DFT results

Formula  Space group  Method  Remark  Result
Hf7Rh6  R-3m, no. 166  r2SCAN  -  cell volume V (hexagonal axes, 39 atoms) 684.6 Å³; volume per atom 17.55 Å³
Na2SiAs2  Ibam  r2SCAN  -  cell volume V (20 atoms) 477.4 Å³
Ga5AlP3As3  P3m1, no. 156  PET-OMAD-S (machine-learned potential)  -  cell volume V 257.1 Å³; number of atoms in the cell 12
Sc6MgFe2  Immm  r2SCAN  -  cell volume V 767.2 Å³; number of formula units Z 4
Li4Mn3Ti5O16  P2_1, no. 4  r2SCAN+U  -  cell volume V (Z = 2) 594.7 Å³; volume per atom 10.62 Å³
Heusler ScCu2In  Fm-3m  PET-OMat-S (machine-learned potential)  -  cell volume V (16 atoms) 263.2 Å³
Al3InAs4  P-43m, no. 215  GFN1-xTB (tight binding)  -  cell volume V 180.8 Å³; number of formula units Z 1; volume per atom 22.60 Å³
NaPt  P6_3/mmc, no. 194  r2SCAN  -  cell volume V 66.04 Å³; number of formula units Z 2
Mn2Fe5Pt  Imm2, no. 44  PBEsol  not the ground state  cell volume V (16 atoms) 171.8 Å³
hexagonal GaN  -  PBE  -  cell volume V (4 atoms) 47.04 Å³
PtAuCu2Zn4  Pmmm, no. 47  PBEsol  -  cell volume V (8 atoms) 108.8 Å³
SnSiO4  I-4, no. 82  PET-OMat-S (machine-learned potential)  -  cell volume V 221.4 Å³; number of atoms in the cell 12; volume per atom 18.45 Å³
RuGa2  Fddd, no. 70  SCAN  -  cell volume V (Z = 8) 330.8 Å³; volume per atom 13.78 Å³
KAl2TaO6  R-3, no. 148  PBEsol  -  cell volume V (hexagonal axes, Z = 3) 361.2 Å³
TiNbO4  I-4m2, no. 119  PBEsol  -  cell volume V (Z = 2) 145.7 Å³
AgGaSe2  P42/m  PBEsol  -  cell volume V (Z = 2) 237.1 Å³
Ag2FeCuAs2O8  P-4, no. 81  PBEsol  -  cell volume V (14 atoms) 192.2 Å³; volume per atom 13.73 Å³
SrCa2Te3  Immm  MS0  -  cell volume V 417.4 Å³; number of atoms in the cell 12
In3GaSb2P2  Amm2  PBE+D3(BJ)  -  cell volume V 461.4 Å³; number of atoms in the cell 16; volume per atom 28.84 Å³
Ga2Al2BSb5  R3m, no. 160  r2SCAN  -  cell volume V (hexagonal axes) 810.0 Å³; number of formula units Z 3
CaMg5La4  P2/m, no. 10  HSE06  -  cell volume V 318.8 Å³; number of atoms in the cell 10
Mg3BN3  P6_3/mmc, no. 194  PET-MAD-S 1.6 (machine-learned potential)  -  cell volume V (Z = 2) 173.4 Å³
Li2Co  R-3m, no. 166  r2SCAN  -  cell volume V (hexagonal axes) 117.9 Å³; number of formula units Z 3
ScAlN2  R-3m  revPBE  -  cell volume V (hexagonal axes) 121.6 Å³; number of formula units Z 3; volume per atom 10.13 Å³